{"formula": "LaNi2RuB", "sg": "#123", "xc": "r2SCAN", "unscreened plasma energy of free electrons [eV]": 3.20, "least unscreened plasma energy over polarisations [eV]": 2.46, "lowest plasmon [eV]": 6.84, "sunlight absorbed by an opaque piece [%]": 46, "daylight through a 10 nm film [%]": 17, "width of hyperbolic range [eV]": 0.00}
{"formula": "ScCu4In", "sg": "F-43m", "case": "neutral In vacancy, In-rich", "xc": "r2SCAN", "remark": "ends as Cu on In's site beside a vacancy of Cu", "unrelaxed formation energy [eV]": 3.09, "change of net moment [μB]": 0.0}
{"formula": "La2Rh3AuSn4", "sg": "#115", "xc": "r2SCAN", "states at the Fermi level [per eV per atom]": 0.66}
{"formula": "Ca3BiO6", "sg": "R-3", "xc": "r2SCAN", "states at Fermi level with spin-orbit coupling [per eV per atom]": 0.67}